According to LDA, Hf2PdGa [#225] has a conventional cell volume (16 atoms) of 278.9 Å³. At the HSE06 level, MnZn3Te4 [P-42m] shows a conventional cell volume of 239.3 Å³ and a number of formula units Z of 1. At the vdW-DF-cx level, Rb3Sb2Br9 [#164] shows a conventional cell volume (14 atoms) of 504.3 Å³. At the PET-MAD-S 1.6 (machine-learned potential) level, Sr2Pt4AgBi3 [P-4m2] (remark: doubtful: it relaxed to a cell whose proportions differ from the given one's by over 8%) shows a conventional cell volume (Z = 1) of 244.8 Å³.